Calculated properties

r2SCAN with HSE06 band edges predicts that F on O's site in BiBO3 (space group P21/c) (site 4e at 0.17 0.62 0.47) (remark: further charges may be stable) has a zero phonon line (hole capture at charge -1) of 3.12 eV, a relaxation energy (hole capture at charge -1) of 1.40 eV, a mean phonon energy (hole capture at charge -1) of 62 meV, a classical barrier to nonradiative capture (hole capture at charge -1) of 0.53 eV, an emission peak if radiative (hole capture at charge -1) of 1.72 eV and an emission width at 300 K (hole capture at charge -1) of 0.76 eV. r2SCAN with HSE06 band edges predicts that the Cr_Te defect in Ge(TeO₃)₂ (space group P2₁/c, monoclinic) has a zero phonon line (hole capture at charge -1) of 2.77 eV, a relaxation energy (hole capture at charge -1) of 0.97 eV, a mean phonon energy (hole capture at charge -1) of 75 meV, a classical barrier to nonradiative capture (hole capture at charge -1) of 0.83 eV, an emission peak if radiative (hole capture at charge -1) of 1.79 eV and an emission width at 300 K (hole capture at charge -1) of 0.67 eV. r2SCAN with HSE06 band edges predicts that the Dyᵢ defect in monoclinic Dy₂O₃ (remark: further charges may be stable) has a zero phonon line (hole capture at charge +2) of 4.56 eV, a relaxation energy (hole capture at charge +2) of 0.59 eV, a mean phonon energy (hole capture at charge +2) of 59 meV, a lower bound on the Huang Rhys factor (hole capture at charge +2) of 10.0, a classical barrier to nonradiative capture (hole capture at charge +2) of 6.70 eV and an emission peak if radiative (hole capture at charge +2) of 3.97 eV. r2SCAN with HSE06 band edges gives the Bi_N defect in antiperovskite Mg₃BiN a zero phonon line (electron capture at charge +1) of 1.03 eV, a relaxation energy (electron capture at charge +1) of 0.28 eV, a mean phonon energy (electron capture at charge +1) of 32 meV, a lower bound on the Huang Rhys factor (electron capture at charge +1) of 8.8, a classical barrier to nonradiative capture (electron capture at charge +1) of 0.50 eV and an emission peak if radiative (electron capture at charge +1) of 0.75 eV. r2SCAN+rVV10 with HSE06 band edges gives interstitial Li in LiBaAs (space group P-6m2) (remark: further charges may be stable) a zero phonon line (hole capture at charge 0) of 0.91 eV, a relaxation energy (hole capture at charge 0) of 0.24 eV, a mean phonon energy (hole capture at charge 0) of 33 meV, a lower bound on the Huang Rhys factor (hole capture at charge 0) of 7.2, a classical barrier to nonradiative capture (hole capture at charge 0) of 0.47 eV and an emission peak if radiative (hole capture at charge 0) of 0.67 eV. r2SCAN with HSE06 band edges gives the Al_Sn defect in Ca₂SnO₄ (space group Pbam, orthorhombic) a zero phonon line (electron capture at charge 0) of 3.28 eV and a mean phonon energy (electron capture at charge 0) of 58 meV. r2SCAN with HSE06 band edges predicts that the Hf_Si defect in SrHfSi₃O₉ (space group P-6c2, hexagonal) has a zero phonon line (electron capture at charge +1) of 5.55 eV, a relaxation energy (electron capture at charge +1) of 1.70 eV, a mean phonon energy (electron capture at charge +1) of 63 meV, a classical barrier to nonradiative capture (electron capture at charge +1) of 2.17 eV, an emission peak if radiative (electron capture at charge +1) of 3.84 eV and an emission width at 300 K (electron capture at charge +1) of 0.84 eV. r2SCAN+rVV10 with HSE06 band edges predicts that Co on Nb's site in Au3NbTe4 (space group P-43m) has a zero phonon line (hole capture at charge -2) of 1.09 eV, a relaxation energy (hole capture at charge -2) of 0.21 eV, a mean phonon energy (hole capture at charge -2) of 10 meV, a lower bound on the Huang Rhys factor (hole capture at charge -2) of 21.1, a classical barrier to nonradiative capture (hole capture at charge -2) of 0.92 eV and an emission peak if radiative (hole capture at charge -2) of 0.88 eV. HSE gives the Ba_Y defect in BaY₂O₄ (space group Pnma, orthorhombic) (4c site (0.07, 0.25, 0.39)) (remark: further charges may be stable) a zero phonon line (electron capture at charge 0) of 4.07 eV, a relaxation energy (electron capture at charge 0) of 0.89 eV, a mean phonon energy (electron capture at charge 0) of 49 meV, a lower bound on the Huang Rhys factor (electron capture at charge 0) of 18.4, a classical barrier to nonradiative capture (electron capture at charge 0) of 2.82 eV and an emission peak if radiative (electron capture at charge 0) of 3.17 eV. r2SCAN with HSE06 band edges gives the Si_Al defect in InAl₃As₄ (space group P-43m, cubic) (remark: further charges may be stable) a zero phonon line (hole capture at charge -1) of 1.96 eV, a relaxation energy (hole capture at charge -1) of 1.16 eV, a mean phonon energy (hole capture at charge -1) of 18 meV, a lower bound on the Huang Rhys factor (hole capture at charge -1) of 63.7, a classical barrier to nonradiative capture (hole capture at charge -1) of 0.14 eV and an emission peak if radiative (hole capture at charge -1) of 0.80 eV. r2SCAN+rVV10 with HSE06 band edges gives the Na_Rb defect in RbNaS (space group P4/nmm, tetragonal) a zero phonon line (electron capture at charge +1) of 3.11 eV, a relaxation energy (electron capture at charge +1) of 0.55 eV, a mean phonon energy (electron capture at charge +1) of 23 meV, a lower bound on the Huang Rhys factor (electron capture at charge +1) of 24.2, a classical barrier to nonradiative capture (electron capture at charge +1) of 2.96 eV and an emission peak if radiative (electron capture at charge +1) of 2.56 eV. HSE predicts that N on O's site in rutile SnO2 (space group P42/mnm) (remark: further charges may be stable) has a zero phonon line (hole capture at charge -1) of 2.50 eV, a relaxation energy (hole capture at charge -1) of 1.06 eV, a mean phonon energy (hole capture at charge -1) of 56 meV, a lower bound on the Huang Rhys factor (hole capture at charge -1) of 18.9, a classical barrier to nonradiative capture (hole capture at charge -1) of 0.49 eV and an emission peak if radiative (hole capture at charge -1) of 1.44 eV.